| Formula | Symmetry | Method | Result |
|---|---|---|---|
| 4H-tin disulfide | No. 186 | PBE+D3(BJ) | conventional cell volume 135.8 Å³; number of atoms in the cell 6 |
| body-centered cubic sodium | - | PBE+D3(BJ) | conventional cell volume (2 atoms) 69.61 Å³ |